Simulation summary

Within GFN1-xTB (tight binding), Ga5AlP4As2 (Cm) is found to have a unit cell volume of 543.7 Å³ and a number of formula units Z of 2.

ZrSnNa<sub>2</sub>Se<sub>2</sub>S<sub>2</sub> (P2/m, no. 10) was studied in BEEF-vdW, where its unit cell volume equals 194.0 Å³, its number of formula units Z equals 1 and its volume per atom equals 24.25 Å³.

InGaN<sub>2</sub> (P4/mmm, no. 123) was studied in DFT (PBE), where its unit-cell volume equals 46.46 Å³ and its number of atoms in the cell equals 4.

Within DFT (PBEsol), ZrMoSi4 (F222) is found to have a cell volume V (Z = 4) of 352.7 Å³.

Within PET-MAD-S 1.6+D3(BJ) (machine-learned potential), InScN<sub>2</sub> (Cm, no. 8) is found to have a volume of the unit cell of 282.9 Å³ and a number of formula units Z of 6.

SrCu2O2 (I41/amd) was studied in DFT-LDA, where its unit cell volume (Z = 4) equals 273.1 Å³.

InFe<sub>6</sub>Ge (P4/mmm, no. 123) was studied in DFT (PBEsol), where its cell volume (Z = 1) equals 98.95 Å³ and its volume per atom equals 12.37 Å³.

Within PET-MAD-S 1.6 (machine-learned potential), ZnPt<sub>3</sub>CaSr (R3m, no. 160) is found to have a cell volume (hexagonal axes, Z = 3) of 346.6 Å³.

Within DFT (PBE), K5LiS6 (Amm2) is found to have a unit cell volume (Z = 2) of 721.8 Å³ and a volume per atom of 30.08 Å³.

NiBaN (Pnma, no. 62) was studied in r2SCAN meta-GGA, where its volume of the conventional unit cell equals 714.6 Å³ and its number of formula units Z equals 12.

Within r2SCAN meta-GGA, GeW<sub>2</sub>O<sub>7</sub> (P-1, no. 2) is found to have a unit cell volume (Z = 4) of 533.2 Å³ and a volume per atom of 13.33 Å³.

LiMg2Ir3Ni3Ga3 (Imm2) was studied in r2SCAN meta-GGA, where its cell volume equals 311.2 Å³ and its number of formula units Z equals 2.